First-principles data

Calculations on C₈H₁₀Br₂N₆O₂Zn (space group P1̄) with r2SCAN+rVV10 yield a calculated bandgap of 3.64 eV.

Calculations on Pd₂PTe₂ (space group P6₃/mmc) with HSE yield a calculated bandgap of 0.00 eV.

With HSE03, we obtain for SrSn₂Se₃ (space group Immm) (-1.2% uniaxial strain along [010]) a calculated bandgap of 0.85 eV.

With HSE, we obtain for chalcopyrite BeSnP₂ a calculated bandgap of 1.62 eV.

With HSE, we obtain for cesium acetylide (space group P6̄2m) a calculated bandgap of 4.11 eV.

With r²SCAN, we obtain for Ba₃Ta₂O₇ (space group I4/mmm) a calculated bandgap of 0.00 eV.

With r²SCAN, we obtain for Na4PaNp3N8 (space group R-3m) a calculated bandgap of 0.00 eV.

With r2SCAN+rVV10, we obtain for BaAg2GeSe2S2 (space group C2) a calculated bandgap of 0.72 eV.